When Cr3Pd (space group Pm-3n) is calculated with r²SCAN, the enthalpy of formation is 0.09 eV per atom.